FeIrPt₂ (space group Cmmm) was studied in DFT (r2SCAN), where its ε2^inter(0.5 eV) equals 101, its ε2^inter(0.75 eV) equals 59, its ε2^inter(1 eV) equals 42, its ε2^inter(1.25 eV) equals 40, its ε2^inter(1.5 eV) equals 37 and its ε2^inter(2 eV) equals 29.
Within rev-vdW-DF2, Bi6Se4S2Te3 (space group Cm) is found to have a ΔH_mix relative to Bi₂Se₂Te (R-3m) and Bi₂S₂Te (R-3m) of 0.707 meV atom⁻¹.
Within r2SCAN+rVV10, the FeAs₂(101) (Pnnm)/PbTiO₃(100) (Pm-3m) interface is found to have a work of separation (WoS) of 1.06 J/m2, a shortest nearest-neighbour distance across the interface of 1.89 Å and an interfacial dipole energy of 0.694 eV.
melt-quenched amorphous In₁₈.₃Zn₁₃Ge₉.₄O₅₉.₃ was studied in r2SCAN+rVV10 (remark: a learned potential made the glass), where its ε∞ equals 4.00 and its static relative permittivity equals 13.1.
Zn₂VO₄ (space group Imma) was studied in r2SCAN+U, where its heat of formation equals -2.02 eV atom⁻¹.
Within DFT (r2SCAN), LaRh₂Ga₃ (space group Cmcm) is found to have an average QTAIM charge of La of 1.49 e, an average QTAIM charge of Rh of -0.88 e and an average QTAIM charge of Ga of 0.09 e.
Within r2SCAN+rVV10, Sb(0001) on top of PdSi(011) is found to have an interfacial cleavage energy of 0.95 J/m2, a contact angle θ of 0 degrees and a film–substrate separation of 2.15 Å.
MgCdZn₃O₅ (space group R3m) was studied in DFT (r2SCAN) (remark: without LO-TO splitting), where its highest-frequency Γ mode without LO–TO splitting equals 638 cm⁻¹.
K₃P₆N₁₁ (space group P4₁32) was studied in DFT (r2SCAN), where its energy offset between the first and second valence bands equals 0.18 eV.
Within HSE06 + SOC, electrons in CsAuSe3 (space group C2/c) is found to have a maximum power factor divided by relaxation time at room temperature of 6.4 ×10¹⁰ W/(m K² s), a maximum power factor divided by relaxation time at 600 K of 19 ×10¹⁰ W/(m K² s) and a maximum power factor divided by relaxation time at 900 K of 31 ×10¹⁰ W/(m K² s).
Within PBEsol+D3, Cs₂BaCdAs₂ (space group P-4m2) is found to have an average volume per atom of 35.7 Å³ per atom.
Experimentally, SrHfO3 (cubic perovskite, Pm-3m) has a band gap of 6.1 eV. Within GW (G0W0@r2SCAN), SrHfO₃ (space group Cmcm) is found to have a computed bandgap of 6.33 eV.
PX-phase PbTiO₃ was studied in r2SCAN shifted to the HSE06 gap, where its direct absorption edge (α = 1 μm⁻¹) equals 4.30 eV, its computed energy difference ΔE (absorption onset minus band gap) equals 0.79 eV, its direct absorption edge (α = 10 μm⁻¹) equals 4.57 eV, its α at 589 nm (direct transitions only) equals 0.00 per μm and its photovoltaic efficiency limit of a 0.5 μm film from direct optical transitions equals 0.4 %.
the YN(100) (Fm-3m)/LaAlO₃(01-12) (R-3c) interface was studied in r2SCAN+rVV10, where its shortest nearest-neighbour distance across the interface equals 2.25 Å.
C₁₂H₈N₂O₄S₃ (space group P2₁2₁2) was studied in hybrid DFT (HSE06), where its computed minimum direct band gap equals 3.01 eV and its computed fundamental gap including spin–orbit effects equals 3.00 eV.
Within DFT (PBEsol), CoPd2Pt5 (space group I4/mmm) is found to have an intrinsic resistivity at 300 K of 35.0 micro-ohm cm.
Within r2SCAN+rVV10, C₄H₁₄Cl₂N₂O (space group C2/c) is found to have an E_hull of 106 meV atom⁻¹, an energy of cohesion of 3.88 eV atom⁻¹ and a calculated density of 1.48 g/cm³.
Within r2SCAN+rVV10, Bi₃InTe₆ (space group R3m) is found to have a bulk modulus divided by modulus of rigidity of 2.98, a P-wave velocity VP of 2.42 km s⁻¹, a transverse acoustic velocity of 1.17 km s⁻¹, an average speed of sound of 1.31 km s⁻¹, a θD of 121 K and a minimum lattice thermal conductivity of 0.25 W/(m K).
Within DFT (r2SCAN), TiNbZn₂ (space group P4/mmm) is found to have a density of states at the Fermi energy of 0.59 per eV per atom.
LiMgPd₂Al₂ (space group Pmc2₁) was studied in DFT (r2SCAN), where its average volume per atom equals 15.1 Å³ per atom.
Holes in CaSi₂B₂O₈ (space group P-1) was studied in HSE06 + SOC, where its maximum power factor divided by relaxation time at room temperature equals 8.8 ×10¹⁰ W/(m K² s), its maximum power factor divided by relaxation time at 600 K equals 15 ×10¹⁰ W/(m K² s) and its maximum power factor divided by relaxation time at 900 K equals 18 ×10¹⁰ W/(m K² s).
Within DFT (r2SCAN), the Cuᵢ–Si(Hf) complex in monoclinic HfO₂ (space group P2₁/c) (remark: some electrons of Si_Hf(-2) may be the host's own) is found to have a pairing energy (energy released on pairing) for Si(Hf)′′ + Cuᵢ• ⇌ (Si(Hf)–Cuᵢ)′ of 2.21 eV.
Electrons in IrP₃O₉ (space group P-1) was studied in r2SCAN + SOC, where its S at carrier concentration 1e+18 cm⁻³ and T = 600 K equals -735 μV K⁻¹, its S at carrier concentration 1e+19 cm⁻³ and T = 600 K equals -537 μV K⁻¹, its S at carrier concentration 1e+20 cm⁻³ and T = 600 K equals -340 μV K⁻¹ and its S at carrier concentration 1e+21 cm⁻³ and T = 600 K equals -148 μV K⁻¹.
Cs₂AgSc₃F₁₂ (space group R-3m) was studied in DFT (r2SCAN), where its E_hull equals 24 meV atom⁻¹, its energy of cohesion equals 5.16 eV atom⁻¹ and its calculated density equals 3.78 g/cm³.
AuAl₃S₅ (space group P2₁/m) (nonmagnetic calculation) was studied in r2SCAN+rVV10, where its calculated density equals 4.26 g/cm³ and its energy of cohesion equals 4.43 eV atom⁻¹.
La6ZnN2 (space group I4/mmm) was studied in r2SCAN+rVV10, where its ħω_p (intraband, unscreened) equals 3.66 eV, its lowest principal unscreened plasma frequency equals 3.05 eV, its lowest plasmon energy equals 11.13 eV, its LSPR quality factor −ε′/ε″ (λ = 633 nm) equals 0.86, its solar absorptance of an opaque sample equals 35 % and its visible transmittance T_vis at a film thickness of 10 nm equals 37 %.
Within DFT (r2SCAN), a neutral Si vacancy in Ni4GeSi3 (space group P21/m) (site 2e at 0.18 0.25 0.79, Si-rich) is found to have a formation energy of the unrelaxed defect of 1.95 eV and a variation of the total magnetic moment of 0.0 μB.
The Sc(Y) defect in YAlO₃ (space group R-3c) (substituted fraction x = 1/8) was studied in B1WC, where its computed largest gap near EF equals 6.093 eV and its computed electronic gap between occupied and empty levels equals 6.093 eV.
Ni₃Sb on a β-Ga₂O₃(100) substrate was studied in r2SCAN with HSE06 band edges (remark: this method failed its lab check), where its φBn equals 0.89 eV and its φBp equals 3.30 eV.
Within DFT (r2SCAN), HfZrRu2 (space group Fm-3m) is found to have a shear modulus μ of 99.2 GPa, a Young's modulus of 256 GPa, a Poisson ratio (ν) of 0.29, a calculated density of 11.5 g/cm³, a B of 201 GPa and a universal elastic anisotropy index of 0.42.
Within r2SCAN and HSE06, AgMg₃(CO₃)₄ (space group C2) is found to have a maximum e33 over all directions of 0.27 C/m², a maximum longitudinal piezoelectric strain constant of 1.9 pC/N, a maximum shear piezoelectric charge constant of 3.8 pC/N, an absolute value of the hydrostatic piezoelectric modulus dh of 1.8 pC/N, a largest longitudinal piezoelectric voltage constant of 27.2 mV m/N and a largest squared thickness coupling factor of 0.5 %.
NaBa₂LaF₈ (space group I-4m2) was studied in hybrid DFT (HSE06), where its computed minimum direct band gap equals 8.85 eV and its computed fundamental gap including spin–orbit effects equals 8.73 eV.